Simulation summary

## Cd3Ga3As3SeS2 [Cm]
PBE0 results
volume of the conventional unit cell (Z = 2): 588.6 Å³

## gallium aluminum arsenide GaAl₂As₃ [P3m1, No. 156]
LAK results
volume of the unit cell (Z = 1): 141.9 Å³
volume per atom: 23.65 Å³

## barium tungsten oxide Ba₃WO₆ [C2/m, No. 12]
PET-MAD-S 1.6 (machine-learned potential) results
cell volume (20 atoms): 338.7 Å³

## tin selenide Sn₂Se₃ [P3̄m1, No. 164]
rev-vdW-DF2 results
unit cell volume (5 atoms): 131.8 Å³
volume per atom: 26.35 Å³

## EuSrSi₂Ge₂ [Imm2, No. 44]
PET-OMat-S (machine-learned potential) results
volume of the unit cell: 281.4 Å³
number of formula units Z: 2

## GeF4 [I-43m]
optB86b-vdW results
unit cell volume: 162.4 Å³
number of formula units Z: 2

## HfNbSe4 [P2/m]
optB88-vdW results
volume of the unit cell (Z = 1): 145.0 Å³
volume per atom: 24.16 Å³

## NiAl [P63/mmc]
PBE results
unit-cell volume (Z = 2): 50.36 Å³

## V4CN3 [Pmmm]
GFN1-xTB (tight binding) results
volume of the unit cell (Z = 1): 67.33 Å³

## Ga₂Al₃N₃As₂ [Cm, No. 8]
LDA results
cell volume (20 atoms): 284.3 Å³

## cesium lithium nickel fluoride Cs₂Li₂NiF₆ [C2/m, No. 12]
r2SCAN+U results
unit-cell volume (22 atoms): 326.3 Å³
volume per atom: 14.83 Å³

## rock-salt AgCl [Fm3̄m, No. 225]
r2SCAN results
cell volume V (8 atoms): 170.5 Å³

## thallium titanium oxide Tl₂Ti₂O₇ [P2₁2₁2₁, No. 19]
r2SCAN results
unit cell volume: 524.0 Å³
number of atoms in the cell: 44

## 9R Li [R-3m]
PET-OMat-S (machine-learned potential) results
conventional cell volume (hexagonal axes, 9 atoms): 180.3 Å³

## Nb2Ru3Al [P4/mmm]
r2SCAN results
cell volume V: 89.78 Å³
number of atoms in the cell: 6
volume per atom: 14.96 Å³

## Tc₃Se₄F [P1̄, No. 2]
r2SCAN+rVV10 results
cell volume (Z = 2): 316.6 Å³

## Ca2Pd2Bi [Immm]
r2SCAN results
unit cell volume (10 atoms): 235.0 Å³
volume per atom: 23.50 Å³

## Ge2S3Se [Pm]
LDA results
cell volume (6 atoms): 116.1 Å³

## tantalum niobium carbide TaNbC₂ [Pmmn, No. 59]
MACE-MPA-0 (machine-learned potential) results
unit cell volume: 90.60 Å³
number of formula units Z: 2
volume per atom: 11.32 Å³

## FeAlH3 [Cmcm]
r2SCAN+rVV10 results
volume of the unit cell: 144.6 Å³
number of formula units Z: 4
volume per atom: 7.230 Å³

## VCr₃Fe₁₀ intermetallic [Amm2, No. 38]
MACE-MPA-0 (machine-learned potential) results
unit-cell volume: 333.4 Å³
number of atoms in the cell: 28

## zirconium molybdenum nitride ZrMoN₂ [P6̄m2, No. 187]
optB88-vdW results
unit cell volume: 51.75 Å³
number of formula units Z: 1
volume per atom: 12.94 Å³

## B20 MnSi [P213]
PET-OMat-S (machine-learned potential) results
volume of the conventional unit cell (8 atoms): 92.42 Å³
volume per atom: 11.55 Å³

## protactinium iron gallium carbide PaFe₂Ga₂C [P4/mmm, No. 123]
r2SCAN results
cell volume V: 84.78 Å³
number of formula units Z: 1

## Pt₄Co₄Ga intermetallic [I4/mmm, No. 139]
PBEsol results
unit cell volume (18 atoms): 234.4 Å³

## sodium barium bismuth oxide NaBa₃BiO₆ [R3̄c, No. 167]
r2SCAN results
cell volume V (hexagonal axes): 1142 Å³
number of atoms in the cell: 66

## La2AsS [P4/mmm]
LDA results
cell volume V (4 atoms): 104.1 Å³

## Ag2In [I41/amd]
PBEsol results
conventional cell volume (Z = 8): 438.8 Å³

## Sn2Sb2Te5 [P-3m1]
r2SCAN+rVV10 results
cell volume: 290.6 Å³
number of atoms in the cell: 9

## strontium tantalum nitride SrTa₂N₃ [P6₃/mcm, No. 193]
r2SCAN results
volume of the unit cell: 290.9 Å³
number of atoms in the cell: 24
volume per atom: 12.12 Å³

## SiCl₄ [I4̄3m, No. 217]
r2SCAN+D3(BJ) results
cell volume V: 328.7 Å³
number of atoms in the cell: 10
volume per atom: 32.87 Å³

## manganese silicide MnSi₂ [I4/mcm, No. 140]
HSE06 results
unit cell volume (Z = 4): 145.4 Å³